Calculated properties

Within r2SCAN+rVV10, CsFeS₂ [Immm, No. 71] is found to have a hole effective mass along [100] of 0.97 m₀, a b-axis hole effective mass of 1.1 m₀ and an effective mass of holes in the c direction of 16 m₀. Within DFT (PBEsol), CsBiSe₂ [R3m, No. 160] (remark: doubtful) is found to have an orientationally averaged electronic relative permittivity εr,∞ of 9.271 and a polarization-averaged long-wavelength refractive index of 3.045. AlIn [Fdd2, No. 43] was studied in WC, where its DOS within ~0.4 eV of EF equals 0.455 states/eV per atom. RbPbIO6 [P6322] (at 600 K) was studied in DFT (r2SCAN), where its κL ∥ a (within one 100 nm grain) equals 1.4 W/m-K, its κL ∥ b (within one 100 nm grain) equals 1.4 W/m-K and its lattice thermal conductivity along the c axis within a single 100 nm grain equals 0.44 W/m-K. The (010) surface of Cs2CaClI3 [Immm] (12.1 Å film) was studied in DFT (r2SCAN), where its E_vac − E_CBM equals 1.3 eV. Zn₂Be₈PoTe₉ [Pm, No. 6] was studied in r2SCAN+rVV10, where its modulus of elasticity in shear equals 37 GPa and its modulus of elasticity equals 91 GPa. Within r2SCAN+rVV10, Mn6GePo4 [P4/n] is found to have a bulk modulus K of 28 GPa. Y2Pt3Pd3 [Pmmm] was studied in TPSS, where its DOS within ~0.2 eV of EF equals 0.699 states/eV per atom. Am₃O₄Br [Cmcm, No. 63] was studied in DFT (r2SCAN), where its net magnetization equals 1.39 T. Within r2SCAN with HSE06 band edges, a praseodymium-for-magnesium substitution in MgSnN₂ [I4̄2d, No. 122] (remark: 4f levels left out) is found to have a (+/0) CTL above the VBM of 2.15 eV and a (+/0) CTL below the CBM of 0.03 eV. Y2BiPuO8 [Cmmm] was studied in r2SCAN+U, where its formation energy per atom equals -2.8 eV atom⁻¹. La₂NiZrO₆ [R3̄, No. 148] was studied in DFT (r2SCAN) (remark: not the ground state), where its largest atomic spin magnetic moment equals 1.680 μB. Within DFT (r2SCAN), W₂N [P6₃/mmc, No. 194] is found to have a root mean square atomic displacement (W, ∥ c, 298 K) of 0.045 Å, a root-mean-square displacement of tungsten perpendicular to the c axis at 298 K of 0.049 Å, a root mean square atomic displacement (N, ∥ c, 298 K) of 0.062 Å and a root-mean-square displacement of nitrogen perpendicular to the c axis at 298 K of 0.059 Å. Within r2SCAN+rVV10, Ba₂GeBiAs [P2₁/m, No. 11] is found to have a centroid of the occupied Bi 6s PDOS (EF = 0) of -10.70 eV, a 6p-projected electron count per Bi site in the occupied bands of 4.0, a centroid of the occupied Bi 6p PDOS (EF = 0) of -2.02 eV, a 4s-projected electron count per As site in the occupied bands of 1.7, a centroid of the occupied As 4s PDOS (EF = 0) of -10.09 eV and a 4p-projected electron count per As site in the occupied bands of 4.5. Within r2SCAN+U, Li₂V₆O₁₃ [C2/m, No. 12] is found to have an interband imaginary permittivity ε″ at 0.5 eV of 1.7, an interband imaginary permittivity ε″ at 0.75 eV of 2.7, an interband imaginary permittivity ε″ at 1 eV of 4.4, an interband imaginary permittivity ε″ at 1.25 eV of 4.3, an interband imaginary permittivity ε″ at 1.5 eV of 2.5 and an interband imaginary permittivity ε″ at 2 eV of 2.2. An oxygen vacancy in Pb₄ZrTi₃O₁₂ [I4mm, No. 107] (site 4b at 0 0.5 0.07) was studied in r2SCAN with HSE06 band edges, where its (2+/0) CTL above the VBM equals 2.77 eV and its (2+/0) CTL below the CBM equals 0.56 eV. Within r2SCAN+rVV10 with HSE06 band edges, Ia-3 In2O3(100) on P21/m TiS3(001) is found to have a valence-band edge of In₂O₃ above that of TiS₃ of -2.13 eV and a conduction-band edge of In₂O₃ above that of TiS₃ of -0.62 eV. NaCaBiF₆ [P3, No. 143] was studied in hybrid DFT (HSE06), where its computed smallest direct band-gap energy Eg,dir equals 6.98 eV, its computed Eg^SOC equals 5.36 eV and its computed SOC-corrected minimum direct gap equals 5.78 eV. PdPt₁₅Zn₄ [P4/mmm, No. 123] was studied in DFT (r2SCAN), where its perceptual lightness L* equals 85, its CIE 1976 a* coordinate equals 0.00, its CIELAB b* (+ yellow, − blue) equals 4 and its metric chroma C*ab equals 4. A dilute fluorine-for-sulfur substitution in Nb₂PdS₆ [C2/m, No. 12] was studied in r2SCAN+rVV10 (remark: with a chemical potential of -0.32 eV for the replaced atom), where its enthalpy of solution from the pure element equals -2.89 eV. Within hybrid DFT (HSE06), Hf₄Ni₄AlGaSb₂ [I4̄, No. 82] is found to have a computed band gap of 0.6 eV. Within hybrid DFT (HSE06), CTi₂ [P3̄m1, No. 164] is found to have a computed band gap of 0.0 eV. Within DFT (PBEsol), NaAg₃TiS₄ [P4̄3m, No. 215] is found to have a lowest zone-center optical phonon frequency (negative if imaginary) of 42.23 cm⁻¹, an orientationally averaged electronic relative permittivity εr,∞ of 5.680, a polarization-averaged long-wavelength refractive index of 2.383 and a Δn (ne − no) of 0.000. Within DFT (PBEsol), MnNi5 [Amm2] is found to have a magnetic moment of 0.9 μB per atom. HfTi₂Pd₄Sb₄ [I4̄2m, No. 121] was studied in DFT (r2SCAN), where its bulk modulus K equals 116 GPa. Within HSE06 with spin–orbit coupling, the ZnₓCd₁₋ₓSe (x = 0.3125)/Zn₀.₂₅Cd₀.₄₃₇₅Mg₀.₃₁₂₅S₀.₃₇₅Se₀.₆₂₅ heterojunction, coherently strained to (001)-oriented InP is found to have a conduction-band edge of Zn₀.₂₅Cd₀.₄₃₇₅Mg₀.₃₁₂₅S₀.₃₇₅Se₀.₆₂₅ above that of Zn₀.₃₁₂₅Cd₀.₆₈₇₅Se of 0.353 eV, a valence-band edge of Zn₀.₃₁₂₅Cd₀.₆₈₇₅Se above that of Zn₀.₂₅Cd₀.₄₃₇₅Mg₀.₃₁₂₅S₀.₃₇₅Se₀.₆₂₅ of 0.445 eV, a computed band gap of Zn₀.₃₁₂₅Cd₀.₆₈₇₅Se of 1.56 eV and a computed band gap of Zn₀.₂₅Cd₀.₄₃₇₅Mg₀.₃₁₂₅S₀.₃₇₅Se₀.₆₂₅ of 2.35 eV. AuSbO [P2₁/m, No. 11] was studied in r2SCAN+rVV10, where its formation energy per atom equals -0.8 eV atom⁻¹. HfZrO₄ [P2₁/c, No. 14] was studied in DFT (r2SCAN), where its NN Hf–O separation equals 2.09 Å and its NN Zr–O separation equals 2.10 Å. Within optB88-vdW, a lithium-for-gallium substitution in ZrTiZnGa [I4̄m2, No. 119] (20% Li) is found to have a DOS within ~0.4 eV of EF of 0.814 states/eV per atom. Ti5VZn2 [I4/mmm] was studied in DFT (r2SCAN), where its mass per unit volume equals 5.43 g cm⁻³. Within DFT (r2SCAN), BiRuS [Pc] is found to have a cell volume per atom of 20 Å³ per atom. Within DFT (r2SCAN), crystalline Ta3MoC4 on amorphous HfO2 with 4.5 O/nm² between them (remark: a learned potential made the glass) is found to have a vacuum work function of the electrode cleaved from the insulator of 6.704 eV.